Calculated properties

| compound | space group | method | remark | result |
|---|---|---|---|---|
| GeI6Np | C2/m | r²SCAN+rVV10 | - | magnitude of the Np spin magnetic moment with spin-orbit coupling 3.01 Bohr magnetons |
| As2Fe2O7 | C2/m | DFT (LDA) | - | magnetic moment 0.73 μB per atom |
| Se3Sn2TeZn2 | C2 | MACE-MPA-0 (machine-learned potential) | doubtful: it relaxed to a cell whose proportions differ from the given one's by over 8% | lowest zone-center optical phonon frequency (negative if imaginary) 40.10 cm^-1 |
| Cu12La2Ni5 | R-3m | DFT (r2SCAN) | - | heat of formation -0.11 eV/atom |